First-principles data

Within DFT-r2SCAN, tetragonal CuIrCaGe2 in #119 is found to have a hyperbolic bandwidth of 0.00 eV and an average interband ε₂ between 800 and 2500 nm of 31.

Within DFT-r2SCAN, Th2H2Se3 in Immm is found to have a formation energy from the elements of -1.52 eV per atom.

tetragonal SnBaTe2F in #129 was studied in r2SCAN+rVV10, where its formation energy from the elements equals -1.77 eV per atom.

Within DFT-PBEsol, rhombohedral AlAgS2 in #166 (+1% (0001) biaxial strain) is found to have a strain energy E_s of 1.434 meV per atom and a mean in-plane normal stress in the tension-positive convention of 1.291 GPa.

Within PBEsol+DMFT, monoclinic ReVSe3Te in #6 (-3% (001) biaxial strain) is found to have a theoretical VBM–CBM gap of 0.00 eV.

rhombohedral Fe12LuB6 in #166 was studied in DFT-r2SCAN, where its mean atomic volume equals 10.3 Å³/atom.

Within r2SCAN+rVV10, orthorhombic Cm3AsSe2 in #71 is found to have a total magnetization of 0.00 μB per formula unit.

Within r2SCAN+U, triclinic Fe3MnCa4Si10O30 in #1 is found to have a d_NN(Si–O) of 1.55 Å, a d_NN(Mn–O) of 1.86 Å, a d_NN(Fe–O) of 1.87 Å and a d_NN(Ca–O) of 2.13 Å.

Ni (111) in contact with Y2SiO5 (−111) was studied in r2SCAN+rVV10 with HSE06 band edges, where its Schottky barrier to the conduction band equals 3.28 eV.

trigonal TiWSi2C4 in #156 was studied in DFT-HSE06 (remark: doubtful: it includes the strain energy of another functional's geometry), where its formation energy from the elements equals 0.02 eV per atom.

Within DFT-r2SCAN, trigonal In2NbTa3C2 in #156 is found to have a plasma frequency of 4.41 eV, a v_F,rms of 5.36 ×10⁵ m/s, a ρ_0λ product of 14.9 ×10⁻¹⁶ Ω m², a min. plasma freq. of 3.03 eV, a plasma frequency along the direction where it is highest of 4.96 eV and a resistivity scaling figure of merit ρλ for the best axis of 12.2 ×10⁻¹⁶ Ω m².

Within r2SCAN+U, tetragonal V4CsSe8O24Cl in #79 is found to have a Curie temperature T_C of 3.0 K, a magnetic transition temperature from mean-field theory (MFT) of 7.4 K, a Weiss temperature θ_W of 7.4 K, a magnon bandwidth of 7.7 meV, a spin-wave stiffness coefficient of 6.8 meV Å² and an exchange constant A of 0.02 pJ/m.

Within DFT-r2SCAN, monoclinic PaBa3K4O8 in #12 is found to have a theoretical band gap with SOC of 0.10 eV.

PdF4 in Fdd2 (+2.4% biaxial strain in the (001) plane) was studied in DFT-r2SCAN (remark: doubtful), where its one-third of the trace of the high-frequency dielectric tensor equals 4.104 and its directionally averaged long-wavelength refractive index equals 2.026.

Within DFT-r2SCAN, MgCrB4 in Pbam is found to have a stiffness coefficient c11 of 433 GPa, a stiffness coefficient c12 of 139 GPa, a stiffness coefficient c13 of 46.2 GPa, a stiffness coefficient c22 of 429 GPa, a stiffness coefficient c23 of 43.9 GPa and a stiffness coefficient c33 of 330 GPa.

orthorhombic FeCs2O4 in #62 was studied in r2SCAN+U, where its formation energy from the elements equals -1.42 eV per atom.

monoclinic SnBa2GeO6 in #4 was studied in evGW0@PBEsol, where its theoretical VBM–CBM gap equals 4.94 eV.

Within DFT-r2SCAN, MgZnS2 in I-42d is found to have a vibrational Helmholtz energy A_vib at 50 K of 43 meV per atom, a vibrational Helmholtz energy A_vib at 100 K of 40 meV per atom, a vibrational Helmholtz energy A_vib at 200 K of 26 meV per atom, a vibrational Helmholtz energy A_vib at 298 K of 2 meV per atom, a vibrational Helmholtz energy A_vib at 600 K of -111 meV per atom and a vibrational Helmholtz energy A_vib at 1000 K of -320 meV per atom.

monoclinic PtZrHfTe4S2 in #8 was studied in vdW-DF-cx, where its theoretical VBM–CBM gap equals 0.00 eV.

monoclinic AgRh2La2 in #10 (+2.4% (001) biaxial strain) was studied in BEEF-vdW, where its density of states within about 0.2 eV of the Fermi energy equals 0.636 states/eV per atom.

hexagonal BiLi2Cs4Sb in #187 was studied in r2SCAN shifted to the HSE06 gap+SOC, where its refractive index in the long-wavelength limit equals 2.74, its optical dielectric constant equals 7.49, its n at 589 nm equals 2.81, its zero-frequency electronic birefringence Δn(0) equals 0.124, its Δn at 589 nm equals 0.311 and its direct absorption onset at α = 1 μm⁻¹ equals 1.07 eV.

tetragonal Rh2RuTi in #123 was studied in DFT-r2SCAN, where its stiffness coefficient c11 equals 351 GPa, its stiffness coefficient c12 equals 226 GPa, its stiffness coefficient c13 equals 197 GPa, its stiffness coefficient c33 equals 382 GPa, its stiffness coefficient c44 equals 172 GPa and its stiffness coefficient c66 equals 181 GPa.

A disordered solid solution of Sr0.1Ca0.9MoO4 in #88 was studied in DFT-r2SCAN, where its mean atomic volume equals 13.1 Å³/atom.

Within DFT-r2SCAN, AgMn2S4 in P2/m is found to have a bulk elastic modulus of 50 GPa.

Within r2SCAN+U, triclinic V3O4F2 in #2 is found to have a 3d orbital population per V atom (occupied states) of 3.0, a mean energy of the filled vanadium 3d states measured from the valence band edge of -2.99 eV, a 2p orbital population per O atom (occupied states) of 4.9, a mean energy of the filled oxygen 2p states measured from the valence band edge of -4.31 eV, a 2p orbital population per F atom (occupied states) of 5.6 and a mean energy of the filled fluorine 2p states measured from the valence band edge of -6.55 eV.

Within r2SCAN+rVV10, monoclinic PdBa6Se5 in #12 (at a temperature of 300 K) is found to have a lattice thermal conductivity of 4.6 W/m·K, a lattice thermal conductivity κ_l in the absence of isotopic disorder of 4.7 W/m·K, a phonon thermal conductivity for a grain size of 100 nm of 3.1 W/m·K, a lattice thermal diffusivity (D_lat) of 4.0 mm²/s, a C_V/V of 1.14 MJ/(m³ K) and a heat-capacity-weighted anharmonic linewidth (% of frequency) of 0.96.

Within r2SCAN+rVV10, CsNdHgTe3 in Cmcm (remark: 4f levels left out) is found to have an E_above_hull of 0.0 meV per atom, a density of 6.28 g cm⁻³ and a ΔH_f (incl. SOC) of -1.203 eV per atom.

Within DFT-r2SCAN, triclinic HfNa2Si2O7 in #2 is found to have a r.m.s. amplitude of vibration of sodium parallel to the a axis at 298 K of 0.138 Å, a u_rms(Na) along b at 298 K of 0.132 Å, a u_rms of Na along c at 298 K of 0.127 Å, a r.m.s. amplitude of vibration of hafnium parallel to the a axis at 298 K of 0.062 Å, a u_rms(Hf) along b at 298 K of 0.065 Å and a u_rms of Hf along c at 298 K of 0.065 Å.

Within DFT-HSE06, Na on Zn's site in amorphous InGaZnO4 (mean over sites) (remark: this method missed its lab check; a learned potential made the glass; only 1 of 6 sites gave a value) is found to have an E_t − E_V, vertical transition -1 → 0 of 0.13 eV and a vertical trap depth below the conduction band edge for q = -1 → 0 of 2.63 eV.

(NH4)2Fe(C2O4)Cl3·2H2O in P21/m was studied in r2SCAN+U+rVV10, where its mean Fe spin magnetic moment including the spin polarization it induces equals 5 μ_B.

Within r2SCAN+rVV10 with HSE06 band edges, a TiO2 (112) (I4_1/amd)/CaO (100) (Fm-3m) heterostructure is found to have a VBO (film − the substrate) of -2.63 eV and a CBO (film − the substrate) of -4.35 eV.

a tetragonal Al2AgTi(100) slab in #119 (slab thickness = 7.8 Å) was studied in EAM (force field), where its surface energy σ equals 1.05 J m-2.